Q: What does r²SCAN+U give for the (001) surface of Nb5V4O12 (space group No. 31)?
A: The surface formation energy is 1.47 J/m².

Q: What does r²SCAN+rVV10 give for ThSn2F8 (space group No. 12)?
A: The hole effective mass perpendicular to the bc plane is 3.8 m_0, the hole mass along the b-axis is 4.0 m_0 and the m*h,∥c is 6.4 m_0.

Q: What does r2SCAN give for Pd2Pt7GaSb2 (space group No. 65)?
A: The number of 4p electrons per gallium atom in filled states is 2.1, the occupied Ga 4p band center relative to the Fermi level is -5.09 eV, the number of 5s electrons per antimony atom in filled states is 1.7, the occupied Sb 5s band center relative to the Fermi level is -9.58 eV, the number of 5p electrons per antimony atom in filled states is 3.1 and the occupied Sb 5p band center relative to the Fermi level is -4.53 eV.

Q: What does r²SCAN+rVV10 give for Pt3Sn(111) on TiO2-ended SrTiO3(001) (cubic perovskite structure)?
A: The vertical distance across the interface is 2.54 Å.

Task: estimate the r²SCAN+rVV10 result for CsTlPb2Br6 (space group No. 146).
Answer: first-neighbor distance r(Pb–Br) 2.98 Å, first-neighbor distance r(Tl–Br) 3.38 Å and first-neighbor distance r(Cs–Br) 3.56 Å

Task: estimate the r²SCAN+rVV10 result for Na7Al2Sb5 (space group No. 11).
Answer: C11 48.7 GPa, C12 17.1 GPa, C13 21.2 GPa, C22 60.9 GPa, C23 11.6 GPa and C33 58.8 GPa

Q: What does HSE06 give for BiCoPdO6 (space group No. 163)?
A: The computed band gap is 0.72 eV.

Task: estimate the r2SCAN result for TiPt9Zn2 (space group P4/mmm).
Answer: bare intraband plasma frequency ħω_p 4.68 eV, lowest principal unscreened plasma frequency 4.05 eV, opaque-surface solar absorptance α_sol 35 %, T_lum (film thickness 10 nm) 10 %, energy width ΔE of the hyperbolic window 0.00 eV and average interband ε₂ between 800 and 2500 nm 38

Task: estimate the r²SCAN+U result for MnSnO4 (space group No. 119).
Answer: opaque-surface solar absorptance α_sol 77 %, T_lum (film thickness 10 nm) 82 %, energy width ΔE of the hyperbolic window 0.00 eV and average interband ε₂ between 800 and 2500 nm 4.3

Q: What does r2SCAN give for V2AsN (space group P63/mmc)?
A: The worst-axis ρ0λ is 17.7 ×10⁻¹⁶ Ω m².

Task: estimate the r2SCAN result for MnAu5 (space group No. 65).
Answer: C11 166 GPa, C12 128 GPa, C13 134 GPa, C22 164 GPa, C23 134 GPa and C33 163 GPa

Q: What does r2SCAN give for AuScSnS3 (space group Pnma)?
A: The B/G ratio is 1.90, the vl is 4.00 km/s, the sound velocity vT (shear mode) is 2.23 km/s, the Debye-averaged speed of sound is 2.48 km/s, the Debye temp. is 262 K and the minimum phonon thermal conductivity is 0.59 W/(m K).

Q: What does r2SCAN give for LaAgSbO (space group No. 129)?
A: The PDOS(EF) of lanthanum 5d orbitals per eV per atom of La is 0.087, the PDOS(EF) of lanthanum 4f orbitals per eV per atom of La is 0.026, the PDOS(EF) of silver 4d orbitals per eV per atom of Ag is 0.11, the PDOS(EF) of antimony 5s orbitals per eV per atom of Sb is 0.020, the PDOS(EF) of antimony 5p orbitals per eV per atom of Sb is 0.73 and the PDOS(EF) of oxygen 2p orbitals per eV per atom of O is 0.020.

Task: estimate the r2SCAN result for KAg(NO3)2 (space group C2/c).
Answer: energy above the hull (EAH) 23 meV atom⁻¹, cohesive energy of the solid 3.69 eV/atom and ρ 3.09 g cm⁻³
In experiments on KAg(NO3)2 (phase not stated), the density is 3.22 g/cm³.

Task: estimate the r2SCAN result for the (010) surface of β-Gd2B4O9 (outermost layer O, subsurface Gd).
Answer: local magnetic moment of the topmost Gd atoms 6.81 μ_B

Task: estimate the r²SCAN+rVV10 result for YCoBr (space group No. 164).
Answer: μ_0M_s 0.18 T and spin polarization at EF 31 %

Task: estimate the r2SCAN result for LuCoTl2 (space group No. 51) (remark: the magnetic order is undecided).
Answer: magnetic moment 0.41 μ_B/atom

Q: What does LDA give for the (110) surface of ZrPbO4 (space group No. 109) (9.8-Å-thick slab)?
A: The CBM depth below vacuum is 6.60 eV.

Q: What does r²SCAN+SOC give for Na2WS4 (space group No. 121)?
A: The valence-band spin splitting is 0.00 meV and the conduction band spin-splitting energy is 0.00 meV.

Task: estimate the r2SCAN result for NiRh3Al4 (space group P4/mmm).
Answer: energy width ΔE of the hyperbolic window 0.00 eV and average interband ε₂ between 800 and 2500 nm 29

Q: What does r²SCAN+U give for Mg2MnVO6 (space group No. 1)?
A: The principal component of the electric field gradient at the manganese site is -4.03 ×10²¹ V/m², the electric field gradient asymmetry η at the manganese nucleus is 0.29, the absolute value of eQV_zz/h at the manganese nucleus is 32.2 MHz, the highest nuclear quadrupole resonance frequency of manganese is 9.50 MHz, the principal component of the electric field gradient at the vanadium site is -6.59 ×10²¹ V/m² and the electric field gradient asymmetry η at the vanadium nucleus is 0.18.

Q: What does r2SCAN give for MgZrIrPt (space group No. 216)?
A: The imaginary part of the interband dielectric function at 0.5 eV is 113, the imaginary part of the interband dielectric function at 0.75 eV is 61, the imaginary part of the interband dielectric function at 1 eV is 21, the imaginary part of the interband dielectric function at 1.25 eV is 13, the imaginary part of the interband dielectric function at 1.5 eV is 10 and the imaginary part of the interband dielectric function at 2 eV is 7.6.

Q: What does r2SCAN give for the (100) surface of HfSi2O6 (space group No. 15) (outermost layer 2 O, subsurface Si and O, from the bulk band edges)?
A: The E_vac − E_VBM is 8.77 eV.

Task: estimate the r2SCAN result for Be3Zn2Se2Te3 (space group R3m).
Answer: V/N 22.8 Å³/atom

Task: estimate the r²SCAN+U result for manganese sulphate (MnSO4) (space group No. 2).
Answer: heat of formation -1.76 eV/atom
In the lab, MnSO4 (Cmcm) shows a formation enthalpy of -254.6 kcal/mol (298 K, evaluated from literature data).

Q: What does r²SCAN+rVV10 with HSE06 band edges give for monolayer MoSi2N4 stacked on monolayer PbFI (remark: this method failed a lab check: barrier for holes)?
A: The valence band offset ΔEv (positive if lower in MoSi2N4) is -0.989 eV.

Task: estimate the r2SCAN result for Pd8Sb2Se (space group No. 12).
Answer: V/N 16.7 Å³/atom

Q: What does r2SCAN give for Sc3ZrSn (space group No. 11)?
A: The DOS at EF with SOC is 0.68 per eV per atom.

Task: estimate the r²SCAN+rVV10 result for CsTlPdCl4 (space group Pmmm).
Answer: first-neighbor distance r(Pd–Cl) 2.32 Å, first-neighbor distance r(Tl–Cl) 3.28 Å and first-neighbor distance r(Cs–Cl) 3.47 Å

Task: estimate the r2SCAN result for Sr2Ca6Au (space group No. 225).
Answer: d ln μ/d ln V of the magnetic moment μ 1.14 and bulk modulus of elasticity 18.2 GPa

Task: estimate the r2SCAN result for neutral V_Ru in YSc2Ru (space group No. 123) (ruthenium-rich environment).
Answer: formation enthalpy 2.10 eV

Q: What does r2SCAN give for Ca3Rh2Ga4 (space group C2/m)?
A: The mean Ca Bader volume is 14.9 Å³, the mean Rh Bader volume is 28.2 Å³ and the mean Ga Bader volume is 21.9 Å³.